Simulation summary

compound; symmetry; theory; result
calcite-type GaBO₃; -; HSE06; calculated minimum direct band gap 6.26 eV
TaOCl₂; C2/m; HSE06; "calculated minimum direct band gap 1.91 eV; calculated energy gap including spin-orbit interaction 1.80 eV; calculated direct band gap with SOC 1.90 eV"